First-principles data

WMoSe4 (space group P-6m2)
functional: r2SCAN+D3(BJ)-ATM
volume of the conventional unit cell: 124.7 Å³
number of formula units Z: 1

Ca2N (calcium subnitride) (space group No. 166)
functional: BEEF-vdW
volume of the conventional unit cell (hexagonal axes): 218.3 Å³
number of atoms in the cell: 9
volume per atom: 24.26 Å³

D022 NbPd3 (space group No. 139)
functional: PET-MAD-S 1.6 (machine-learned potential)
volume of the conventional unit cell: 122.4 Å³
number of formula units Z: 2

calcium manganese oxide (Ca2Mn3O8) (space group No. 166)
functional: HSE06
volume of the conventional unit cell (hexagonal axes): 449.3 Å³
number of formula units Z: 3
volume per atom: 11.52 Å³

Tl3InTiGeO10 (space group P21/m)
functional: HSE06
volume of the conventional unit cell (Z = 2): 409.0 Å³
volume per atom: 12.78 Å³

Cd4STe3 (space group P-4m2)
functional: PBE
volume of the conventional unit cell (8 atoms): 267.7 Å³

Hf3PtSb7 (space group Pnma)
functional: r2SCAN
volume of the conventional unit cell (44 atoms): 1021 Å³
volume per atom: 23.20 Å³

Zr2N2Po (space group No. 11)
functional: r2SCAN+rVV10
volume of the conventional unit cell: 188.9 Å³
number of atoms in the cell: 10

RbK3Pt2C4 (space group P63mc)
functional: r2SCAN
volume of the conventional unit cell: 485.6 Å³
number of atoms in the cell: 20

GePb3C3Sn (space group Pmm2)
functional: PBEsol
volume of the conventional unit cell: 163.0 Å³
number of formula units Z: 1

Hf4NbN5 (space group R-3m)
functional: r2SCAN
volume of the conventional unit cell (hexagonal axes): 348.0 Å³
number of formula units Z: 3
volume per atom: 11.60 Å³

Ba3PtZrSe2S4 (space group Cc)
functional: r2SCAN
volume of the conventional unit cell: 1212 Å³
number of formula units Z: 4